Computed values

According to HSE06, Ce2N2S (P-3m1) has a theoretical density of 6.516 g/cc, an average nearest-neighbour interatomic distance of 2.398 angstrom, a cell length a of 3.870 angstrom, a cell length c of 6.686 angstrom and a mean distance between the sulfur site and the 12 closest atoms of 3.152 angstrom. According to LDA, a nanosheet of MnTi$_2$Te$_6$ has a vacuum work function of 4.91 eV. According to r2SCAN, amorphous SiO2/largely crystalline HfO2 with an oxide layer of 75% Nb and 25% La (remark: a learned potential made the glass) has a threshold voltage shift of -0.256 V, an added thickness of 3.275 angstrom and an energy per cation relative to the crystalline oxide of -0.242 eV. At the r2SCAN level, SnAu$_2$Sr$_2$ (C2/c, No. 15) shows an ω$_p$ of 2.54 eV, an RMS Fermi velocity of 5.59 ×10⁵ m/s, a λ × ρ$_0$ of 46.0 ×10⁻¹⁶ Ω m², a smallest intraband plasma frequency of 1.77 eV, a ħω_p (max) of 3.37 eV and a product of bulk resistivity and mean free path (ρ$_{0λ}$) along the optimal axis of 27.9 ×10⁻¹⁶ Ω m². At the HSE06 + spin-orbit coupling level, holes in IrPTe (P213) shows a thermopower S with 1e+18 carriers/cm³ at 600 K of 618 uV/K, a thermopower S with 1e+19 carriers/cm³ at 600 K of 421 uV/K, a thermopower S with 1e+20 carriers/cm³ at 600 K of 232 uV/K and a thermopower S with 1e+21 carriers/cm³ at 600 K of 87 uV/K. According to HSE06 + spin-orbit coupling, a Si$_{0.03125}$Ge$_{0.96875}$/ZnS$_{0.5}$Te$_{0.5}$ heterostructure (substrate: Ge(110)) has a valence band offset ΔE$_v$ (positive if lower in ZnS$_{0.5}$Te$_{0.5}$) of 1.060 eV, a calculated energy gap of Si$_{0.03125}$Ge$_{0.96875}$ of 0.724 eV and a calculated energy gap of ZnS$_{0.5}$Te$_{0.5}$ of 2.200 eV. At the r2SCAN with HSE06 band edges level, barium at the potassium position in cubic CoH₆KSr (#216) shows a (0/+) level relative to the valence band maximum of 4.17 eV and a (0/+) level's depth below the conduction band minimum of 0.20 eV. At the LDA level, HfCaN$_2$ (P4/nmm, No. 129) shows an orientationally averaged effective hole mass (harmonic average) of 0.580 m0. According to r2SCAN, Ga$_4$Cu (Cmcm, No. 63) has a volume per atom of 17.0 Å³ per atom. At the r2SCAN+rVV10 level, Rb$_3$FrH$_4$ (I4/mmm, No. 139) shows a volume per atom of 28.2 Å³ per atom. At the PBEsol level, CdBa$_2$O$_3$ (C2/c, No. 15) shows a softest optical mode frequency at q = 0 (negative if unstable) of 45.42 1/cm, an average electronic part of the relative permittivity of 4.620 and a long-wavelength index of refraction (isotropic average) of 2.149. According to r2SCAN, VFe3Ga (Cmcm) has a vanadium site moment of -1.32 μ_B. According to r2SCAN + spin-orbit coupling, Cd$_2$P$_3$I (C2/c, No. 15) has a thermopower S (undoped, best-conducting direction, 900 K) of -428 uV/K, a Seebeck coeff. (intrinsic, 2nd most conductive direction, 900 K) of -335 uV/K and a 900 K undoped thermopower along the axis of third-highest σ of -580 uV/K. According to HSE06, langbeinite-type K$_2$Ni$_2$S$_3$O$_{12}$ has a calculated band gap of 5.54 eV. According to r2SCAN, SrRuO$_3$ (monostrontium ruthenate) (C2/m, No. 12) (at 600 kelvin) has a frequency at 50% cumulative lattice thermal conductivity of 82 1/cm and a frequency at 90% cumulative lattice thermal conductivity of 259 1/cm. At the PBEsol level, ordered Zr$_2$CuZn$_{0.75}$Hg$_{0.25}$ (Immm, No. 71) shows a heat of formation of -0.16 eV/atom. At the r2SCAN+rVV10 level, FeNi$_2$Te$_3$ (P2$_1$/m, No. 11) shows a heat of formation of -0.15 eV/atom. At the r2SCAN+U+rVV10 level, CuAg$_4$Cl$_7$ (Cm, No. 8) shows an occupation n_4d per Ag atom of 9.8, an E$_F$-referenced center of mass of the occupied Ag 4d partial DOS of -2.46 eV, an occupation n_3d per Cu atom of 9.4, an E$_F$-referenced center of mass of the occupied Cu 3d partial DOS of -3.85 eV, an occupation n_3p per Cl atom of 5.5 and an E$_F$-referenced center of mass of the occupied Cl 3p partial DOS of -3.05 eV. According to r2SCAN+rVV10, the (11-20) surface of Co6PdNi (P3m1) (5.0 Å film) (remark: doubtful: it includes the strain energy of another functional's geometry) has a surface energy γ of 2.53 J/m². According to r2SCAN, Sc$_4$GeTe$_3$ (Pm$\bar{3}$m, No. 221) has a modulus of rigidity of 43 GPa and a Young's modulus of elasticity of 108 GPa. According to r2SCAN+rVV10, Zn2TiPbO6 (R3) has an orientationally averaged effective hole mass (harmonic average) of 2.428 m0. At the HSE06 level, CdB$_2$O$_4$ (cadmium metaborate) (I4/m, No. 87) (-2.4% [001] uniaxial strain) shows a strain averaged over the two transverse directions of -0.058 %. According to r2SCAN with HSE06 band edges, Be$_{Zn}$ in BeZn$_3$Se$_4$ (P$\bar{4}$3m, No. 215) (growth conditions giving the lowest defect formation energy) has a defect formation energy with E$_F$ halfway between the VBM and CBM of 0.08 eV. According to r2SCAN+rVV10 with HSE06 band edges, V$_{Se}$ in HgAg$_2$GeTe$_3$Se (Cm, No. 8) (growth conditions giving the lowest defect formation energy) (remark: further charges may be stable) has a formation energy (charge 0, Fermi level at VBM) of 1.26 eV. At the r2SCAN level, Zn$_2$RuZr (Pmmn, No. 59) shows a bare intraband plasma frequency ħω_p of 4.07 eV, a minimum Drude plasma frequency over polarization directions of 3.64 eV, a lowest plasmon frequency of 15.23 eV, a solar energy absorption of an opaque layer of 44 %, a luminous transmittance T$_{lum}$ for a 10 nm thin film of 19 % and a spectral extent of optical hyperbolicity of 0.00 eV. At the HSE06 level, NiLaO$_3$ (P4/mbm, No. 127) shows a size of the largest magnetic moment inside any nickel atomic sphere of 1.18 μ_B. According to r2SCAN+rVV10, Tl(0001) on TiO2(101) (rutile structure) (remark: this method failed a lab check: a work of adhesion's change between two substrates) has a W$_{sep}$ of 0.52 J/m², a W$_{ad}$ (capped at 2γ_metal) of 0.52 J/m² and a contact angle (CA) of 84 degrees. According to r2SCAN, Zn$_2$RhY$_8$ (C2/m, No. 12) has a PDOS(E$_F$) of yttrium 4d orbitals per eV per atom of Y of 0.66, a PDOS(E$_F$) of rhodium 4d orbitals per eV per atom of Rh of 0.31 and a PDOS(E$_F$) of zinc 3d orbitals per eV per atom of Zn of 0.013. At the r2SCAN with HSE06 band edges level, LuSi/Si(110), with Te segregation (remark: this method failed its lab check) shows a Φ$_{Bn}$ of 0.29 eV and a Φ$_{Bp}$ of 0.83 eV. At the r2SCAN level, Sn$_2$CuLa$_6$ (P$\bar{6}$2m, No. 189) shows an occupation n_5d per La atom of 2.3, an E$_F$-referenced center of mass of the occupied La 5d partial DOS of -1.41 eV, an occupation n_4f per La atom of 0.1, an E$_F$-referenced center of mass of the occupied La 4f partial DOS of -1.10 eV, an occupation n_3d per Cu atom of 9.6 and an E$_F$-referenced center of mass of the occupied Cu 3d partial DOS of -3.17 eV. At the r2SCAN level, Ag$_7$MgSr$_2$ (P$\bar{4}$m2, No. 115) (remark: metallic, and in good metals electrons carry most of the heat) shows a B/G of 4.39, a longitudinal wave speed c$_L$ of 3.21 km s⁻¹, a transverse wave speed c$_T$ of 1.34 km s⁻¹, an average elastic wave velocity v$_m$ of 1.52 km s⁻¹, a Debye characteristic temperature of 158 K and a minimum phonon thermal conductivity of 0.40 W/m-K. At the r2SCAN+U level, LiCe2TiO6 (P21/c) shows an E$_{hull}$ of 46 meV atom⁻¹ and a theoretical density of 6.05 g/cc.